With LDA, we obtain for AlGaAs2 (Pmc21) a volume of the unit cell of 178.1 Å³, a number of formula units Z of 2 and a volume per atom of 22.27 Å³.